Computed values

compound, symmetry, functional, result
Sm2RhIn, Fm-3m, GGA-PBE, cell volume (Z = 4) 398.1 Å³; volume per atom 24.88 Å³
LiCd2InSe4, I-42m, r²SCAN, cell volume (16 atoms) 441.9 Å³
AgBi3Te3S2, R3m, GGA-PBE, "cell volume (hexagonal axes, Z = 3) 846.5 Å³"
TiIr7, Fm-3m, r2SCAN+SOC, cell volume (32 atoms) 455.5 Å³; volume per atom 14.23 Å³